First-principles data

According to r²SCAN, YCo₃ZnB in P6/mmm, #191 has a d ln M/d ln V of 2.79 and an incompressibility K of 143 GPa.
At the HSE06 level, Rb₄MgCd₃Cl₁₂ in Im-3m, #229 shows a theoretical fundamental gap including spin–orbit effects of 3.65 eV.
According to r²SCAN, CaMg₆Zn₂ in P4/mmm, #123 has a calculated density of 2.60 g/cm³, an energy above the lowest-energy combination of other phases of 14 meV atom⁻¹, a cohesive energy per atom of 1.79 eV/atom and a DOS at E_F of 0.44 per eV per atom.
According to r²SCAN+rVV10, Ra2PaAs3 in C2/m has a ΔE_hull of 0.0 meV atom⁻¹, a cohesive energy per atom of 4.47 eV/atom, a calculated density of 7.48 g/cm³ and a formation energy with SOC of -1.256 eV/atom.
According to LDA, In₄Sb₃P in Cm, #8 has a formation energy from the elements of -0.09 eV/atom.
According to r²SCAN, Ca₂NiGa in R3m, #160 has a superconducting gap Δ of 0.15 meV, a superconducting gap spread of 140 %, a superconducting London penetration depth of 55 nm, a coherence length of 440 nm, an electronic specific heat coefficient γ including electron-phonon enhancement of 12 mJ/(K² mol of formula units) and a DOS at E_F summed over both spin channels of 0.82 per eV per atom.
According to r²SCAN, Sc₂Pd₄Au₃ in C2/m, #12 has a theoretical fundamental gap including spin–orbit effects of 0.00 eV.
At the HLE17 level, a LaPdGe₂Si(100) slab in I4mm, #107 (thickness t = 4.4 Å) (remark: doubtful) shows an electronic DOS in a window of about ±0.2 eV centered on the Fermi energy of 0.694 states/eV per atom.